DFT results

According to r²SCAN with HSE06 band edges, a vacant Ta site (Va_Ta) in Ta3LiO8 [No. 15] (site 8f at 0.24 0.09 0.75) has a (+3/+2) CTL above the VBM of 0.86 eV, a (+3/+2) CTL below the CBM of 4.08 eV, a (0/-1) CTL above the VBM of 2.04 eV, a (0/-1) CTL below the CBM of 2.91 eV, a (-1/-2) CTL above the VBM of 2.25 eV and a (-1/-2) CTL below the CBM of 2.69 eV. According to HSE06+D3, orthorhombic cesium lead bromide [No. 62] has a C33 of 18.2 GPa, a C44 of 6.2 GPa and a C66 of 7.6 GPa.